Simulation summary

Within r²SCAN, WC-type VN is found to have a unit cell volume of 17.05 Å³, a number of formula units Z of 1 and a volume per atom of 8.524 Å³.
Within r²SCAN, CaSnP2Se6 [P2_1, No. 4] is found to have a unit-cell volume (Z = 2) of 518.2 Å³.
Within SOGGA, ZrPtAl [P-62m, No. 189] is found to have a unit cell volume of 156.1 Å³, a number of formula units Z of 3 and a volume per atom of 17.34 Å³.
MgTiIrAl [F-43m, No. 216] was studied in N12, where its unit cell volume (Z = 4) equals 236.4 Å³.
Hf2Os3Si [P63/mmc] was studied in r²SCAN, where its conventional cell volume (12 atoms) equals 191.9 Å³ and its volume per atom equals 15.99 Å³.
Ca2Pd2Sb [C2/c, No. 15] was studied in r²SCAN, where its unit cell volume (Z = 4) equals 450.0 Å³.
Within MACE-MPA-0 (machine-learned potential), SrNbRu2Si2 [P4mm, No. 99] is found to have a cell volume V (6 atoms) of 119.2 Å³.
Within GAM, MgBe7S5Se3 [P3m1, No. 156] is found to have a cell volume V (16 atoms) of 272.3 Å³.